Simulation summary

Crystal; Symmetry; Method; Result
Ga3In2SbAs4; R3m, rhombohedral; SevenNet-l3i5+D3(BJ) (machine-learned potential); "cell volume V (hexagonal axes, 30 atoms) 790.4 Å³; volume per atom 26.35 Å³"
SmBi; Fm-3m; r²SCAN+rVV10; "cell volume V 260.6 Å³; number of formula units Z 4; volume per atom 32.57 Å³"
Al2LaScO6; P-3m1, trigonal; SevenNet-l3i5+D3(BJ) (machine-learned potential); "cell volume V (Z = 1) 117.8 Å³; volume per atom 11.78 Å³"
ZnAg2Ba2O2Se2; Cmce, orthorhombic; r2SCAN meta-GGA; cell volume V (Z = 4) 740.9 Å³
SnGe8C; R3m; r²SCAN+rVV10; cell volume V (hexagonal axes, Z = 3) 647.7 Å³
Zn2Mg3Au; Amm2, orthorhombic; HSE06 hybrid DFT; "cell volume V 211.6 Å³; number of atoms in the cell 12"
Tl2Ga2AlSb5; R3m; PET-OMAD-S (machine-learned potential); "cell volume V (hexagonal axes) 953.1 Å³; number of atoms in the cell 30"
Ag3Fr3Sb2; R-3m, rhombohedral; N12; cell volume V (hexagonal axes, 24 atoms) 919.8 Å³